Simulation summary

- Nb2C (P-3m1), Nb 3d5/2 core level: HSE06 hybrid DFT electron binding energy with the Fermi level taken as zero 202.15 eV
- C (R$\bar{3}$m), C 1s core level, reference: graphite, in space group 194: r2SCAN meta-GGA electron binding energy with the Fermi level taken as zero 284.15 eV, binding energy shift ΔE$_B$ -0.25 eV, initial-state term of the binding energy shift ΔE$_B$ -0.01 eV, relaxation contribution to the binding energy shift -0.24 eV